NiAu4In (No. 123); PBEsol+DMFT; γel 10.650 mJ/(mol K²)
NbNi2In (No. 123); PBEsol+DMFT; γel 9.084 mJ/(mol K²)
TiNiGe4 (No. 22); PBEsol+DMFT; γel 8.274 mJ/(mol K²)
infinite-layer LaNiO2, -2% biaxial strain in the (100) plane; PBEsol+DMFT (remark: doubtful: the differences between the cells may be largely numerical noise or rounding); γel 24.992 mJ/(mol K²)